Computed values

NiFe2Al2Te3 (space group #164) by r2SCAN -> calculated band gap 0.00 eV
Pd7Pt5 (space group Cm) by r2SCAN -> calculated band gap 0.00 eV
CaCePt4 (space group #216) by r2SCAN -> calculated band gap 0.00 eV
Ti10SeS7 (space group P1), on the lattice of Pt10SeS7 by HSEsol -> calculated band gap 0.00 eV
MgZnO2 (space group P-6m2), +3% biaxial strain in the (10-10) plane by HSE06 -> calculated band gap 2.81 eV; vs measured: Mg0.5Zn0.5O (alloy): band gap 4.5 eV (film, metastable solid solution)
Hf2N2Se (space group #194) by r2SCAN -> calculated band gap 0.95 eV
orthoferrite YFeO3 by r²SCAN0 -> calculated band gap 5.14 eV; vs measured: band gap 2.58 eV (indirect, n-type)
zinc thioaluminate (space group #82) by HSE06 -> calculated band gap 4.29 eV; vs measured: ZnAl2S4 (layered hexagonal): band gap 4.36 eV
Na2Cu2BrClI2 (space group #156), superlattice with 2/2 periodicity by PBEsol -> calculated band gap 1.14 eV
xenon (space group #229), external pressure of 1 GPa by QSGW -> calculated band gap 9.94 eV; vs measured: Xe (solid): band gap 9.3 eV (solid, at zero pressure)
SrCaAuSb (space group #216), +1.5% axial strain along [100] at fixed cross-section by HSE06 -> calculated band gap 0.63 eV
C20H16 (space group P-1), at 4.5 GPa by HSE06+D3 -> calculated band gap 3.56 eV